DFT results

K2PtC2 in P-3m1 by GGA-PBE → volume of the conventional unit cell (Z = 1) 121.7 Å³
SrMgHgN2 in I4mm by LDA → volume of the conventional unit cell (Z = 2) 164.8 Å³, volume per atom 16.48 Å³